HSE03 predicts that Ga3ZnFe4 (space group R-3m) has a unit-cell volume (hexagonal axes) of 328.4 Å³, a number of formula units Z of 3 and a volume per atom of 13.68 Å³.
BEEF-vdW gives Ca2ScAuS6 (space group Fm-3m) a unit-cell volume (40 atoms) of 933.2 Å³.
PET-OMAD-S (machine-learned potential) predicts that Ag5Zr (space group P-62m) has a unit-cell volume (6 atoms) of 104.1 Å³.
r2SCAN+rVV10 gives potassium permanganate (KMnO4) (space group Pnma) a unit-cell volume of 359.8 Å³ and a number of atoms in the cell of 24.